First-principles data

W3ZrRb2O12 (R-3m)
functional: r2SCAN meta-GGA
electrons per atom (filled shells, O 2p): 4.9
band centre from the valence band top (filled shells, O 2p): -2.18 eV

Ba(H2PO2)2 (Ccce)
functional: r2SCAN+rVV10
electrons per atom (filled shells, Ba 5p): 5.9
band centre from the valence band top (filled shells, Ba 5p): -9.84 eV
electrons per atom (filled shells, H 1s): 1.1
band centre from the valence band top (filled shells, H 1s): -3.98 eV
electrons per atom (filled shells, P 3p): 1.9
band centre from the valence band top (filled shells, P 3p): -4.86 eV

NaCeSn2Cl8 (P-1)
functional: r2SCAN+U
electrons per atom (filled shells, Cl 3p): 5.5
band centre from the valence band top (filled shells, Cl 3p): -2.87 eV

PuAcTl2S4 (P2/m)
functional: r2SCAN+rVV10
electrons per atom (filled shells, Pu 6d): 2.0
electrons per atom (filled shells, Pu 5f): 5.3
band centre from the valence band top (filled shells, Pu 5f): -0.69 eV
electrons per atom (filled shells, S 3p): 4.6
band centre from the valence band top (filled shells, S 3p): -2.69 eV

Sn9Ag2Ba3 (Immm)
functional: r2SCAN meta-GGA
electrons per atom (filled shells, Ba 5p): 6.0
band centre from the Fermi level (filled shells, Ba 5p): -14.47 eV
electrons per atom (filled shells, Ag 4d): 9.8
band centre from the Fermi level (filled shells, Ag 4d): -5.12 eV
electrons per atom (filled shells, Sn 5s): 1.6
band centre from the Fermi level (filled shells, Sn 5s): -7.28 eV

C9H14Br4 (P-1)
functional: r2SCAN+rVV10
electrons per atom (filled shells, C 2p): 3.2
electrons per atom (filled shells, H 1s): 0.7
band centre from the valence band top (filled shells, H 1s): -4.21 eV
electrons per atom (filled shells, Br 4p): 5.1
band centre from the valence band top (filled shells, Br 4p): -1.49 eV

Pt2Rh2La3Ge4 (Immm)
functional: r2SCAN meta-GGA
electrons per atom (filled shells, La 5d): 2.0
band centre from the Fermi level (filled shells, La 5d): -2.74 eV
electrons per atom (filled shells, La 4f): 0.2
band centre from the Fermi level (filled shells, La 4f): -2.00 eV
electrons per atom (filled shells, Rh 4d): 8.3
band centre from the Fermi level (filled shells, Rh 4d): -2.97 eV

UPm2Cs2S6 (C2/m)
functional: r2SCAN+rVV10
electrons per atom (filled shells, S 3p): 4.8
band centre from the valence band top (filled shells, S 3p): -2.58 eV

MoInO4 (Cmmm)
functional: r2SCAN+U
electrons per atom (filled shells, In 5s): 0.5
band centre from the valence band top (filled shells, In 5s): -6.05 eV
electrons per atom (filled shells, In 5p): 0.6
band centre from the valence band top (filled shells, In 5p): -4.59 eV
electrons per atom (filled shells, Mo 4d): 3.4
band centre from the valence band top (filled shells, Mo 4d): -4.30 eV

Y3FePd12 (P4/mmm)
functional: r2SCAN meta-GGA
electrons per atom (filled shells, Y 4d): 2.0
band centre from the Fermi level (filled shells, Y 4d): -2.79 eV
electrons per atom (filled shells, Fe 3d): 6.3
band centre from the Fermi level (filled shells, Fe 3d): -4.08 eV
electrons per atom (filled shells, Pd 4d): 9.3
band centre from the Fermi level (filled shells, Pd 4d): -2.64 eV

Cu4SiP8 (I41/a)
functional: r2SCAN meta-GGA
electrons per atom (filled shells, Cu 3d): 9.7
band centre from the valence band top (filled shells, Cu 3d): -2.67 eV
electrons per atom (filled shells, Si 3p): 2.5
band centre from the valence band top (filled shells, Si 3p): -5.59 eV
electrons per atom (filled shells, P 3p): 3.6
band centre from the valence band top (filled shells, P 3p): -4.45 eV

CoGeOSe (Pca21)
functional: r2SCAN meta-GGA
electrons per atom (filled shells, Co 3d): 7.4
band centre from the valence band top (filled shells, Co 3d): -2.47 eV
electrons per atom (filled shells, Ge 4s): 1.6
band centre from the valence band top (filled shells, Ge 4s): -5.79 eV
electrons per atom (filled shells, Ge 4p): 1.4
band centre from the valence band top (filled shells, Ge 4p): -3.49 eV

Na2Mn3O7 (P-1)
functional: r2SCAN+U
electrons per atom (filled shells, Mn 3d): 4.8
band centre from the valence band top (filled shells, Mn 3d): -4.01 eV
electrons per atom (filled shells, O 2p): 5.0
band centre from the valence band top (filled shells, O 2p): -2.94 eV

Cr2Zr (I41/amd)
functional: r2SCAN meta-GGA
electrons per atom (filled shells, Zr 4d): 3.1
band centre from the Fermi level (filled shells, Zr 4d): -1.59 eV
electrons per atom (filled shells, Cr 3d): 5.0
band centre from the Fermi level (filled shells, Cr 3d): -1.82 eV

RuNbAs (F-43m)
functional: r2SCAN meta-GGA
electrons per atom (filled shells, As 4p): 3.6
band centre from the valence band top (filled shells, As 4p): -3.93 eV

C17H12N2O (P-1)
functional: r2SCAN+rVV10
electrons per atom (filled shells, C 2p): 2.7
band centre from the valence band top (filled shells, C 2p): -4.66 eV
electrons per atom (filled shells, H 1s): 0.7
band centre from the valence band top (filled shells, H 1s): -5.43 eV
electrons per atom (filled shells, O 2p): 4.1
band centre from the valence band top (filled shells, O 2p): -4.66 eV

C15H7NO3 (P21)
functional: r2SCAN+rVV10
electrons per atom (filled shells, C 2p): 2.6
band centre from the valence band top (filled shells, C 2p): -5.01 eV
electrons per atom (filled shells, H 1s): 0.7
band centre from the valence band top (filled shells, H 1s): -5.97 eV
electrons per atom (filled shells, O 2p): 4.6
band centre from the valence band top (filled shells, O 2p): -3.35 eV

Rb2Ni(SO4)2·6H2O (P21/c)
functional: r2SCAN+U
electrons per atom (filled shells, Rb 4p): 6.0
band centre from the valence band top (filled shells, Rb 4p): -8.43 eV
electrons per atom (filled shells, Ni 3d): 8.2
band centre from the valence band top (filled shells, Ni 3d): -1.80 eV
electrons per atom (filled shells, H 1s): 0.4
band centre from the valence band top (filled shells, H 1s): -7.11 eV

Ir2Ca3Ge3 (Cmcm)
functional: r2SCAN meta-GGA
electrons per atom (filled shells, Ir 5d): 8.3
band centre from the Fermi level (filled shells, Ir 5d): -2.67 eV
electrons per atom (filled shells, Ge 4s): 1.6
band centre from the Fermi level (filled shells, Ge 4s): -8.71 eV
electrons per atom (filled shells, Ge 4p): 3.3
band centre from the Fermi level (filled shells, Ge 4p): -2.85 eV

NiLaSb (F-43m)
functional: r2SCAN meta-GGA
electrons per atom (filled shells, La 5d): 2.4
band centre from the valence band top (filled shells, La 5d): -2.14 eV
electrons per atom (filled shells, La 4f): 0.2
band centre from the valence band top (filled shells, La 4f): -1.47 eV
electrons per atom (filled shells, Ni 3d): 8.9
band centre from the valence band top (filled shells, Ni 3d): -1.25 eV

InIrRuTi (F-43m)
functional: r2SCAN meta-GGA
electrons per atom (filled shells, Ti 3d): 2.7
band centre from the Fermi level (filled shells, Ti 3d): -3.08 eV
electrons per atom (filled shells, Ru 4d): 7.5
band centre from the Fermi level (filled shells, Ru 4d): -2.80 eV
electrons per atom (filled shells, Ir 5d): 8.0
band centre from the Fermi level (filled shells, Ir 5d): -3.65 eV

C5H7Cl3N2O (P21/c)
functional: r2SCAN+rVV10
electrons per atom (filled shells, C 2p): 2.4
band centre from the valence band top (filled shells, C 2p): -5.73 eV
electrons per atom (filled shells, H 1s): 0.5
band centre from the valence band top (filled shells, H 1s): -7.13 eV
electrons per atom (filled shells, O 2p): 5.0
band centre from the valence band top (filled shells, O 2p): -4.20 eV

TcSc3Na4O8 (R-3m)
functional: r2SCAN meta-GGA
electrons per atom (filled shells, Sc 3d): 1.2
band centre from the valence band top (filled shells, Sc 3d): -5.41 eV
electrons per atom (filled shells, Tc 4d): 5.2
band centre from the valence band top (filled shells, Tc 4d): -3.29 eV
electrons per atom (filled shells, O 2p): 5.1
band centre from the valence band top (filled shells, O 2p): -5.00 eV

AuPdTiMg (F-43m)
functional: r2SCAN meta-GGA
electrons per atom (filled shells, Ti 3d): 2.9
band centre from the Fermi level (filled shells, Ti 3d): -2.01 eV
electrons per atom (filled shells, Pd 4d): 9.4
band centre from the Fermi level (filled shells, Pd 4d): -3.40 eV
electrons per atom (filled shells, Au 5d): 9.6
band centre from the Fermi level (filled shells, Au 5d): -5.48 eV